DFT results

When Ba2Y2Sc6In4O3 (space group I4mm) is calculated with DFT (r2SCAN), the volume of the unit cell (34 atoms) is 781.7 Å³.